First-principles data

formula  space group  method  result
TiWN2  R-3m  PBEsol  conventional cell volume (hexagonal axes) 116.4 Å³; number of formula units Z 3
NaBaNiGe  Cmcm, #63  r²SCAN  conventional cell volume (16 atoms) 512.5 Å³
Mg<sub>8</sub>Si<sub>3</sub>Ge  Pm-3m, #221  r²SCAN  conventional cell volume (12 atoms) 254.1 Å³
GeSSe  P3m1, #156  LDA  conventional cell volume 60.06 Å³; number of atoms in the cell 3